DFT results

| Compound | Symmetry | Functional | Remark | Result |
|---|---|---|---|---|
| NiBiSe | Pmn21 | optPBE-vdW | - | unit cell volume (Z = 2) 129.6 Å³; volume per atom 21.60 Å³ |
| Mg₅TaPt₆ | Cmmm, orthorhombic | r2SCAN | - | unit cell volume (Z = 2) 381.6 Å³ |
| Hg₅BeSe₂Te₄ | P3m1, trigonal | PBEsol | - | unit cell volume 365.7 Å³; number of atoms in the cell 12 |
| Ba₂Mg₄AlSn₃ | P4̄m2, tetragonal | PET-OMat-S (machine-learned potential) | - | unit cell volume 290.5 Å³; number of atoms in the cell 10; volume per atom 29.05 Å³ |
| GeSi₃ | C2/m, monoclinic | GFN1-xTB (tight binding) | - | unit cell volume (16 atoms) 360.5 Å³ |
| SnSi₃Ge₄ | P4̄m2, tetragonal | MACE-MPA-0 (machine-learned potential) | - | unit cell volume 186.6 Å³; number of formula units Z 1; volume per atom 23.33 Å³ |
| ZnTi₆N₄ | Cmcm, orthorhombic | r2SCAN | - | unit cell volume (Z = 4) 494.6 Å³ |
| monoclinic SrAl₂O₄ | - | HSE06 | - | unit cell volume 385.3 Å³; number of formula units Z 4 |
| Al3As2Sb | P3m1 | PBE+D3(BJ) | - | unit cell volume 148.7 Å³; number of formula units Z 1 |
| W2Mo | Fmmm | SOGGA | - | unit cell volume 186.1 Å³; number of formula units Z 4 |
| Hg5Se3Te2 | Imm2 | Stillinger-Weber (force field) | - | unit cell volume (20 atoms) 605.4 Å³ |
| GaB3AsBi3 | Cm | PET-OMAD-S (machine-learned potential) | - | unit cell volume 331.8 Å³; number of atoms in the cell 16 |
| Fr₂TlInBr₆ | Fm3̄m, cubic | r2SCAN+rVV10 | - | unit cell volume (40 atoms) 1532 Å³ |
| Ba₃BiFe₂O₉ | Pnnm, orthorhombic | r2SCAN+U | - | unit cell volume (Z = 4) 847.2 Å³; volume per atom 14.12 Å³ |
| HfGeO4 | I41/a | r2SCAN | - | unit cell volume (24 atoms) 247.9 Å³ |
| Lu₃TiN₄ | Pm3̄m, cubic | PBEsol | - | unit cell volume 96.60 Å³; number of atoms in the cell 8 |
| rhombohedral KNbO₃ | - | PBE | - | unit cell volume (hexagonal axes, 15 atoms) 200.5 Å³ |
| Ti₂GeSiO₈ | C2, monoclinic | rigid-ion Morse (force field) | doubtful | unit cell volume 504.1 Å³; number of formula units Z 2 |
| Ag₃SbSe₃Te | R3m, rhombohedral | PBEsol | - | unit cell volume (hexagonal axes, Z = 3) 803.0 Å³ |
| CaCu₂Si₂ | Fmmm, orthorhombic | PBEsol | - | unit cell volume (Z = 4) 315.9 Å³ |
| MoSi₂O₇ | Cccm, orthorhombic | r2SCAN+U | - | unit cell volume 2582 Å³; number of atoms in the cell 160 |
| Tl₂ZrCl₆ | Fm3̄m, cubic | PBE | - | unit cell volume 1092 Å³; number of atoms in the cell 36 |
| Zr₃Rh₂Cu | P4/mmm, tetragonal | r2SCAN | - | unit cell volume (Z = 1) 105.1 Å³; volume per atom 17.52 Å³ |
| WTeO₆ | P4/mmm, tetragonal | MACE-MPA-0 (machine-learned potential) | - | unit cell volume 113.7 Å³; number of formula units Z 1 |
| Zn3Tl2Se6 | R3 | PET-OMat-S+D3(BJ) (machine-learned potential) | - | unit cell volume (hexagonal axes) 850.2 Å³; number of atoms in the cell 33 |
| Cd5Hg2SeTe6 | Imm2 | optB88-vdW | - | unit cell volume (28 atoms) 1003 Å³ |
| Hf₂Se₅S | Pm, monoclinic | r2SCAN+D3(BJ) | - | unit cell volume (8 atoms) 183.4 Å³; volume per atom 22.92 Å³ |
| AgPd | P3m1, trigonal | PET-OMat-S (machine-learned potential) | - | unit cell volume (4 atoms) 65.73 Å³ |
| Cs₆O₂ClBr | Cmmm, orthorhombic | PBEsol | - | unit cell volume 714.1 Å³; number of atoms in the cell 20; volume per atom 35.71 Å³ |
| Sr₂Pd₄BiAs₃ | P4̄m2, tetragonal | r2SCAN | - | unit cell volume (10 atoms) 212.8 Å³ |
| Cd₃SnSe₃Te | P3m1, trigonal | PBEsol | - | unit cell volume 250.4 Å³; number of atoms in the cell 8 |
| Ba(N₃)₂ | P2₁/m, monoclinic | PBE | - | unit cell volume 235.8 Å³; number of atoms in the cell 14; volume per atom 16.84 Å³ |